{"formula": "chalcopyrite silver aluminium selenide", "xc": "r2SCAN", "cell volume V [Å³]": 393.8, "number of formula units Z": 4}
{"formula": "Ag1 Ba2 F2 P1", "sg": "P6₃/mmc", "xc": "BEEF-vdW", "unit cell volume (12 atoms) [Å³]": 289.1}